Simulation summary

Within r2SCAN, MgCuP (magnesium copper phosphide) [F-43m] is found to have a pressure coefficient of the band gap dE_g/dP of -12.6 meV/GPa, a calculated bandgap volume deformation potential αV of 1.09 eV, a calculated direct-gap volume deformation potential aV of -4.58 eV and a hydrostatic bulk modulus of 86.7 GPa.
Within r2SCAN, Ba2Pd4AgGe3 (barium palladium silver germanide) [P-4m2] is found to have a Ge 4s orbital occupancy per atom of 1.6, an EF-referenced center of mass of the occupied Ge 4s partial DOS of -8.52 eV, a Ge 4p orbital occupancy per atom of 3.1 and an EF-referenced center of mass of the occupied Ge 4p partial DOS of -2.78 eV.
Within r²SCAN with HSE06 band edges, F on O's site in K2CdO2 [Pbcn] (in the growth that favours it most) (remark: further charges may be stable) is found to have an energy of formation for net charge +1 with the electron chemical potential at the VBM of -0.93 eV and an energy of formation for net charge -1 with the electron chemical potential at the VBM of 4.35 eV.
Sc2TiO5 (scandium titanium oxide) [Cmc2_1] was studied in r2SCAN, where its atomic volume equals 12.5 Å³ per atom.
Within r²SCAN shifted to the HSE06 gap, BaHgBe2F8 [C2/m] is found to have a RI at 589 nm (along b) of 1.47, a refractive index at 589 nm in a direction 16° from the a axis of 1.48 and a refractive index at 21° from [001] at a wavelength of 589 nm of 1.50.
Within G0W0 from r²SCAN, CdZnTe2 [I-42d] is found to have a hole complexity factor (G0W0) of 1.6, a G0W0 hole effective mass along the lightest direction of 0.49 m0, a G₀W₀ quasiparticle hole mass in the direction of largest mass of 0.50 m0, an assured G₀W₀ valence-band complexity factor of 1.6 and an assured hole DOS mass mdh from single-shot GW of 0.66 m0.
Within r²SCAN with HSE06 band edges, a Cr_V center in tetragonal scheelite BiVO4 [I4_1/a] is found to have a ZPL for capture of a valence-band hole (initial charge state 0) of 1.94 eV, a reorganization energy for hole capture by the q = 0 defect of 0.75 eV, a mean energy of the phonons coupled to hole capture by a centre of charge 0 of 75 meV, a Huang–Rhys factor S (lower bound, hole capture, q = 0) of 9.9, a classical barrier for nonradiative hole capture in charge state 0 of 0.48 eV and a photoluminescence peak energy for radiative recombination of a valence-band hole with the defect in charge state 0 of 1.19 eV.
LaMg2PtGe (lanthanum magnesium platinum germanide) [I4mm] was studied in r2SCAN, where its E_form equals -0.84 eV atom⁻¹.